| Crystal | Space group | Case | Method | Remark | Result |
|---|---|---|---|---|---|
| CuSr2Ba2 | P4/mmm, No. 123 | - | r²SCAN | - | Ba 5d partial density of states at the Fermi level per eV per Ba atom 1.23; Sr 4d partial density of states at the Fermi level per eV per Sr atom 0.61; Cu 3d partial density of states at the Fermi level per eV per Cu atom 0.033 |
| SiClF3 | R3m, No. 160 | (01-12) surface | r²SCAN+rVV10 | - | specific surface energy 0.1 J/m^2 |
| In2BeSiN4 | I-42m, No. 121 | - | EV93 | - | me* 0.22 m_e |
| WTiN2 | P4/mmm, No. 123 | - | r²SCAN | has imaginary modes | largest imaginary phonon frequency -320 cm^-1; upper limit of the phonon spectrum 648 cm^-1 |
| InMg31Ge16 | I-43m, No. 217 | - | B3LYP | - | heat of formation -0.4 eV atom⁻¹ |
| CuCs5Sb2 | R-3m, No. 166 | - | MVS | - | me* 0.48 m_e |
| PuLuO4 | P4/mmm, No. 123 | - | r²SCAN | - | net magnetization 0.48 T |
| Ga2Te5 | P4/mcc, No. 124 | (110) surface | r²SCAN+rVV10 | - | E_vac − EF 4.1 eV |
| CdAg2GeTe3Se | Cm, No. 8 | - | r²SCAN with spin–orbit coupling | - | r2SCAN Eg w/ SOC 0.14 eV |
| orthorhombic Ag2SiO3 (001)/tetragonal K2PtCl4 (001) junction | - | - | r²SCAN+rVV10 | - | shortest nearest-neighbour distance across the interface 2.45 angstrom |
| CoTa2 | I4/mcm, No. 140 | Al_Co, site fraction 1/8 | PBEsol | - | ΔE_sub 0.9 eV |
| ZnO | P3m1, No. 156 | (0001) biaxial strain, ε = +1.2% | HSE06 | - | lowest optical-branch frequency at the BZ center (negative for an imaginary mode) 61.99 cm^-1 |